Computed values

Q: What does DFT-r2SCAN give for Pd2RhMg2Na [P4/mmm]?
A: The minimum over directions of the r2SCAN phonon-limited resistivity ρ at 300 K is 3.47 micro-ohm cm, the resistivity ratio of the least conductive to the most conductive direction at the r2SCAN level is 1.38, the r2SCAN electron-phonon resistivity at 77 K in the Ziman approximation is 0.70 micro-ohm cm, the phonon-limited temperature coefficient of resistivity α (r2SCAN, 300 K) is 0.356 % per K, the τ_Drude (300 K, r2SCAN) is 38.3 fs and the plasma energy ħω_p (r2SCAN) is 5.78 eV.

Task: estimate the DFT-r2SCAN result for LaSi2 [P6/mmm].
Answer: minimum over directions of the r2SCAN phonon-limited resistivity ρ at 300 K 25.17 micro-ohm cm, resistivity ratio of the least conductive to the most conductive direction at the r2SCAN level 2.57, Ziman resistivity ρ_e-ph at T = 77 K 4.84 micro-ohm cm, phonon-limited temperature coefficient of resistivity α (r2SCAN, 300 K) 0.37 % per K, τ_Drude (300 K, r2SCAN) 4.0 fs and plasma energy ħω_p (r2SCAN) 6.19 eV

Task: estimate the DFT-r2SCAN result for Nb4ZnGaC2 [P-6m2].
Answer: minimum over directions of the r2SCAN phonon-limited resistivity ρ at 300 K 31.44 micro-ohm cm

Q: What does DFT-r2SCAN give for PtV7 [Pm-3]?
A: The minimum over directions of the r2SCAN phonon-limited resistivity ρ at 300 K is 56.88 micro-ohm cm, the resistivity ratio of the least conductive to the most conductive direction at the r2SCAN level is 1, the r2SCAN electron-phonon resistivity at 77 K in the Ziman approximation is 6.08 micro-ohm cm, the phonon-limited temperature coefficient of resistivity α (r2SCAN, 300 K) is 0.38 % per K, the τ_Drude (300 K, r2SCAN) is 5.8 fs and the plasma energy ħω_p (r2SCAN) is 3.85 eV.